Simulation summary

Within HSE06, Ge on Zr's site next to interstitial O in monoclinic ZrO2 (P21/c) is found to have a net spin moment at charge +2 of 0 Bohr magnetons, a net spin moment at charge +1 of 1 Bohr magnetons, a net spin moment at charge 0 of 0 Bohr magnetons, a net spin moment at charge -2 of 0 Bohr magnetons and a net spin moment at charge -4 of 0 Bohr magnetons.
A nearest-neighbor C_Si–N_C pair in 4H-silicon carbide was studied in HSE06, where its net spin moment at charge +1 equals 0 Bohr magnetons, its net spin moment at charge 0 equals 1 Bohr magnetons and its net spin moment at charge -1 equals 0 Bohr magnetons.
Within HSE06, a nearest-neighbor N_O–V_O pair in rhombohedral lanthanum aluminum oxide (remark: N_O–v_O(+6) may not be converged) is found to have a net spin moment at charge +6 of 1 Bohr magnetons.
A nearest-neighbor Mg_Si–Na_i pair in α-quartz silicon dioxide (P3_221, no. 154) was studied in HSE06, where its net spin moment at charge 0 equals 1 Bohr magnetons and its net spin moment at charge -1 equals 0 Bohr magnetons.